We ran MACE-MPA-0 (machine-learned potential) on the silver indium tin antimonide Ag2In2SnSb (space group P-4m2) and found that its ΔEf is 0.00 eV per atom. When Nb4B2SnS (space group P-6m2) is calculated with r²SCAN, the ΔEf is -0.77 eV per atom. We ran r²SCAN on the hafnium molybdenum silicide Hf2MoSi2 (space group P4/mbm) and found that its ΔEf is -0.81 eV per atom. We ran r²SCAN on intermetallic BaNiSn2 (space group R-3m) and found that its ΔEf is -0.49 eV per atom.